According to r²SCAN, ordered Ba0.5Sr0.5Ag2 (Immm) has an energy above hull of 11 meV/atom, a cohesive energy of 2.83 eV/atom, a states at Fermi level of 0.35 per eV per atom, an unenhanced Sommerfeld coefficient of 2.46 mJ/(mol K²) and a density of 6.44 g/cm³.
According to r²SCAN, ordered Sr0.875Ca0.125 (Fm-3m) has an energy above hull of 14 meV/atom, a cohesive energy of 1.82 eV/atom, a states at Fermi level of 0.72 per eV per atom, an unenhanced Sommerfeld coefficient of 1.69 mJ/(mol K²) and a density of 2.45 g/cm³.
According to r2SCAN+U, CsCr(PO4)2 (P-3) has an energy above hull of 100 meV/atom, a states at Fermi level of 0.24 per eV per atom, an unenhanced Sommerfeld coefficient of 6.7 mJ/(mol K²) and a density of 3.42 g/cm³.
At the r²SCAN level, YZr2Ag (P4mm) shows an energy above hull of 108 meV/atom, a cohesive energy of 4.65 eV/atom, a states at Fermi level of 0.73 per eV per atom, an unenhanced Sommerfeld coefficient of 6.92 mJ/(mol K²) and a density of 6.65 g/cm³.
According to r²SCAN, Sc6MnGa5 (Immm) has an energy above hull of 65 meV/atom, a cohesive energy of 4.02 eV/atom, a states at Fermi level of 0.67 per eV per atom, an unenhanced Sommerfeld coefficient of 19.0 mJ/(mol K²) and a density of 4.97 g/cm³.
According to r2SCAN+rVV10, Ba6As2PTe (P21/c) has an energy above hull of 125 meV/atom, a cohesive energy of 3.86 eV/atom, a states at Fermi level of 0.31 per eV per atom, an unenhanced Sommerfeld coefficient of 7.3 mJ/(mol K²), a density of 4.51 g/cm³ and a formation energy with spin-orbit coupling of -1.311 eV/atom.
According to r²SCAN, LaY3Ni2 (C2/m) has an energy above hull of 41 meV/atom, a cohesive energy of 4.48 eV/atom, a states at Fermi level of 0.90 per eV per atom, an unenhanced Sommerfeld coefficient of 12.72 mJ/(mol K²) and a density of 5.52 g/cm³.
According to r²SCAN, Sr2Pd2Pb (C2/c) has an energy above hull of 18 meV/atom, a cohesive energy of 3.60 eV/atom, a states at Fermi level of 0.63 per eV per atom, an unenhanced Sommerfeld coefficient of 7.35 mJ/(mol K²), a density of 7.53 g/cm³ and a formation energy with spin-orbit coupling of -0.685 eV/atom.
At the r²SCAN level, Y2RuGa3 (R-3m) shows an energy above hull of 67 meV/atom, a cohesive energy of 4.49 eV/atom, a states at Fermi level of 0.60 per eV per atom, an unenhanced Sommerfeld coefficient of 8.46 mJ/(mol K²) and a density of 7.29 g/cm³.
At the r²SCAN level, V4C3As (P6_3/mmc) shows an energy above hull of 66 meV/atom, a cohesive energy of 6.10 eV/atom, a states at Fermi level of 0.58 per eV per atom, an unenhanced Sommerfeld coefficient of 10.96 mJ/(mol K²) and a density of 6.35 g/cm³.
At the r2SCAN+rVV10 level, Y8Ge3AsTe3 (R-3m) shows an energy above hull of 80 meV/atom, a cohesive energy of 5.18 eV/atom, a states at Fermi level of 0.28 per eV per atom, an unenhanced Sommerfeld coefficient of 10.1 mJ/(mol K²), a density of 5.42 g/cm³ and a formation energy with spin-orbit coupling of -1.340 eV/atom.
According to r2SCAN+rVV10, Rb4CuSb2Cl12 (C2/m) has an energy above hull of 0.0 meV/atom, a cohesive energy of 3.12 eV/atom, a states at Fermi level of 0.12 per eV per atom, an unenhanced Sommerfeld coefficient of 5.1 mJ/(mol K²), a density of 3.35 g/cm³ and a formation energy with spin-orbit coupling of -1.602 eV/atom.
According to r²SCAN, Ca2Pd2P (C2/c) has an energy above hull of 105 meV/atom, a cohesive energy of 4.04 eV/atom, a states at Fermi level of 0.25 per eV per atom, an unenhanced Sommerfeld coefficient of 2.95 mJ/(mol K²) and a density of 5.43 g/cm³.
According to r²SCAN, BaRu2C2 (Fddd) has an energy above hull of 121 meV/atom, a cohesive energy of 5.93 eV/atom, a states at Fermi level of 0.22 per eV per atom, an unenhanced Sommerfeld coefficient of 2.65 mJ/(mol K²) and a density of 8.15 g/cm³.
According to r²SCAN, Y2Ta4Al3N3 (C2/c) has an energy above hull of 134 meV/atom, a cohesive energy of 6.38 eV/atom, a states at Fermi level of 0.43 per eV per atom, an unenhanced Sommerfeld coefficient of 12.1 mJ/(mol K²), a density of 9.23 g/cm³ and a formation energy with spin-orbit coupling of -0.943 eV/atom.
At the r²SCAN level, La4RhZn (F-43m) shows an energy above hull of 19 meV/atom, a cohesive energy of 4.19 eV/atom, a states at Fermi level of 0.76 per eV per atom, an unenhanced Sommerfeld coefficient of 10.74 mJ/(mol K²) and a density of 6.89 g/cm³.
At the r2SCAN+rVV10 level, Rb3Pu2HfTe6 (C2/m) shows an energy above hull of 6 meV/atom, a cohesive energy of 3.96 eV/atom, a states at Fermi level of 0.70 per eV per atom, an unenhanced Sommerfeld coefficient of 19.7 mJ/(mol K²), a density of 6.35 g/cm³ and a formation energy with spin-orbit coupling of -1.296 eV/atom.
At the r²SCAN level, Cr2Ni3Pt4 (C2/m) shows an energy above hull of 53 meV/atom, a cohesive energy of 5.08 eV/atom, a states at Fermi level of 0.91 per eV per atom, an unenhanced Sommerfeld coefficient of 19.26 mJ/(mol K²), a density of 14.7 g/cm³ and a formation energy with spin-orbit coupling of -0.225 eV/atom.
According to r²SCAN, Rh2Bi3 (P6_3/mmc) has an energy above hull of 99 meV/atom, a cohesive energy of 3.66 eV/atom, a states at Fermi level of 0.55 per eV per atom, an unenhanced Sommerfeld coefficient of 6.45 mJ/(mol K²), a density of 11.82 g/cm³ and a formation energy with spin-orbit coupling of -0.046 eV/atom.
At the r²SCAN level, CsCl-type MgPd (Pm-3m) shows an energy above hull of 0.0 meV/atom, a cohesive energy of 3.62 eV/atom, a states at Fermi level of 0.40 per eV per atom, an unenhanced Sommerfeld coefficient of 1.88 mJ/(mol K²) and a density of 6.91 g/cm³.
According to r²SCAN, Ta3C2As (P63/mmc) has an energy above hull of 71 meV/atom, a cohesive energy of 7.60 eV/atom, a states at Fermi level of 0.44 per eV per atom, an unenhanced Sommerfeld coefficient of 6.24 mJ/(mol K²), a density of 13.63 g/cm³ and a formation energy with spin-orbit coupling of -0.600 eV/atom.
According to r2SCAN+rVV10, TiNbSe (P4/nmm) has an energy above hull of 19 meV/atom, a cohesive energy of 5.66 eV/atom, a states at Fermi level of 0.54 per eV per atom, an unenhanced Sommerfeld coefficient of 3.81 mJ/(mol K²) and a density of 6.55 g/cm³.
At the r2SCAN+rVV10 level, La5Zn2O2 (Ima2) shows an energy above hull of 74 meV/atom, a cohesive energy of 4.82 eV/atom, a states at Fermi level of 0.54 per eV per atom, an unenhanced Sommerfeld coefficient of 11.43 mJ/(mol K²) and a density of 6.09 g/cm³.
According to r²SCAN, Pd2PtIn (P4/mmm) has an energy above hull of 14 meV/atom, a cohesive energy of 4.54 eV/atom, a states at Fermi level of 0.68 per eV per atom, an unenhanced Sommerfeld coefficient of 6.44 mJ/(mol K²), a density of 13.53 g/cm³ and a formation energy with spin-orbit coupling of -0.453 eV/atom.